PBE+D3(BJ) run on In3GaSe3S (space group Cm), sheet, 2 layers finished: energy of cleavage = 0.31 J/m^2
PBE+D3(BJ) run on ordered BiSbSe0.5Te2.5 (space group Pm), 2D sheet, 2L finished: energy of cleavage = 0.43 J/m^2
revPBE+D3(BJ) run on 6R-PbI2, 2D sheet, 1 ML finished: energy of cleavage = 0.28 J/m^2
PBE+D3 run on Ge2CO2 (space group I-4m2), sheet, 1 layer finished: energy of cleavage = 0.38 J/m^2
PBE+D3(BJ) run on CuCl (space group P42/ncm), sheet, 2 layers finished: energy of cleavage = 0.26 J/m^2
PBE+D3(BJ) run on W2S3Se (space group Cm), sheet, 5 layers finished: energy of cleavage = 0.63 J/m^2
PBE+D3(BJ) run on rhombohedral Bi2Se3 (space group R-3m), sheet, 2 layers finished: energy of cleavage = 0.41 J/m^2
PET-OMat-S+D3(BJ) (machine-learned potential) run on W2MoS4Se2 (space group Cm), 2D sheet, 2L finished: energy of cleavage = 0.55 J/m^2